{"formula": "Ba4CaMn2MoO12", "sg": "R3m", "xc": "r2SCAN+U", "calcium electric field gradient (Vzz) [×10²¹ V/m²]": -0.27, "EFG asymmetry parameter η at the Ca site": 0.00, "Ca NQCC (absolute value) [MHz]": 0.269, "highest Ca NQR frequency [MHz]": 0.058, "molybdenum electric field gradient (Vzz) [×10²¹ V/m²]": 3.35, "EFG asymmetry parameter η at the Mo site": 0.00}
{"formula": "SrMgCo(PO4)2", "sg": "P-1", "xc": "r2SCAN+U", "strontium electric field gradient (Vzz) [×10²¹ V/m²]": 6.77, "EFG asymmetry parameter η at the Sr site": 0.99, "Sr NQCC (absolute value) [MHz]": 49.9, "highest Sr NQR frequency [MHz]": 7.62, "magnesium electric field gradient (Vzz) [×10²¹ V/m²]": -1.99, "EFG asymmetry parameter η at the Mg site": 0.42}
{"formula": "Ag2In3RhY3", "sg": "P-62m", "xc": "DFT-r2SCAN", "yttrium electric field gradient (Vzz) [×10²¹ V/m²]": 1.25, "EFG asymmetry parameter η at the Y site": 0.68, "rhodium electric field gradient (Vzz) [×10²¹ V/m²]": 5.55, "EFG asymmetry parameter η at the Rh site": 0.00, "silver electric field gradient (Vzz) [×10²¹ V/m²]": 9.52, "EFG asymmetry parameter η at the Ag site": 0.00}
{"formula": "IrLa2MgSr", "sg": "P4/mmm", "xc": "DFT-r2SCAN", "strontium electric field gradient (Vzz) [×10²¹ V/m²]": -1.43, "EFG asymmetry parameter η at the Sr site": 0.00, "Sr NQCC (absolute value) [MHz]": 10.5, "highest Sr NQR frequency [MHz]": 1.75}